First-principles data

r2SCAN meta-GGA gives Y2Ni3PdP4 [P-4m2] a bare plasma frequency ωpl of 3.86 eV, a vF,rms of 5.22 ×10⁵ m/s, a product of electrical resistivity ρ and carrier mean free path λ of 18.3 ×10⁻¹⁶ Ω m², a ħω_p,min of 2.88 eV, a max. plasma freq. of 4.26 eV and a product of bulk resistivity and mean free path (ρ0λ) along the optimal axis of 14.5 ×10⁻¹⁶ Ω m².
r2SCAN meta-GGA predicts that Ca₂LaNi₄In₂ intermetallic [C2/m] has a bare plasma frequency ωpl of 3.53 eV, a vF,rms of 4.04 ×10⁵ m/s, a product of electrical resistivity ρ and carrier mean free path λ of 17.1 ×10⁻¹⁶ Ω m², a ħω_p,min of 2.48 eV, a max. plasma freq. of 4.56 eV and a product of bulk resistivity and mean free path (ρ0λ) along the optimal axis of 11.0 ×10⁻¹⁶ Ω m².
r2SCAN+rVV10 predicts that Sr₂AgAu₃Bi₄ intermetallic [P-4m2] has a bare plasma frequency ωpl of 3.89 eV, a vF,rms of 7.71 ×10⁵ m/s, a product of electrical resistivity ρ and carrier mean free path λ of 26.7 ×10⁻¹⁶ Ω m², a ħω_p,min of 2.48 eV, a max. plasma freq. of 4.43 eV and a product of bulk resistivity and mean free path (ρ0λ) along the optimal axis of 21.2 ×10⁻¹⁶ Ω m².
r2SCAN meta-GGA predicts that YCu₉Sn₂ intermetallic [P4/mbm] has a bare plasma frequency ωpl of 3.02 eV, a vF,rms of 4.90 ×10⁵ m/s and a product of electrical resistivity ρ and carrier mean free path λ of 28.7 ×10⁻¹⁶ Ω m².
r2SCAN meta-GGA gives Zr₃Pd₄Ga₄ intermetallic [Immm] a bare plasma frequency ωpl of 4.05 eV, a vF,rms of 4.49 ×10⁵ m/s, a product of electrical resistivity ρ and carrier mean free path λ of 14.4 ×10⁻¹⁶ Ω m², a ħω_p,min of 1.96 eV, a max. plasma freq. of 5.47 eV and a product of bulk resistivity and mean free path (ρ0λ) along the optimal axis of 7.71 ×10⁻¹⁶ Ω m².
r2SCAN meta-GGA gives Ba2Zn2SnSi [P-6m2] a bare plasma frequency ωpl of 2.04 eV, a vF,rms of 4.71 ×10⁵ m/s, a product of electrical resistivity ρ and carrier mean free path λ of 59.3 ×10⁻¹⁶ Ω m², a ħω_p,min of 1.12 eV, a max. plasma freq. of 2.37 eV and a product of bulk resistivity and mean free path (ρ0λ) along the optimal axis of 45.9 ×10⁻¹⁶ Ω m².
r2SCAN meta-GGA predicts that Ag₅SF₅ [C2/m] has a bare plasma frequency ωpl of 2.14 eV, a vF,rms of 2.56 ×10⁵ m/s, a product of electrical resistivity ρ and carrier mean free path λ of 28.3 ×10⁻¹⁶ Ω m², a ħω_p,min of 1.00 eV, a max. plasma freq. of 2.56 eV and a product of bulk resistivity and mean free path (ρ0λ) along the optimal axis of 20.0 ×10⁻¹⁶ Ω m².
r2SCAN+rVV10 gives RbYAuTe3 [Cmcm] a bare plasma frequency ωpl of 2.12 eV, a vF,rms of 3.55 ×10⁵ m/s, a product of electrical resistivity ρ and carrier mean free path λ of 45.3 ×10⁻¹⁶ Ω m², a ħω_p,min of 0.40 eV, a max. plasma freq. of 2.64 eV and a product of bulk resistivity and mean free path (ρ0λ) along the optimal axis of 27.2 ×10⁻¹⁶ Ω m².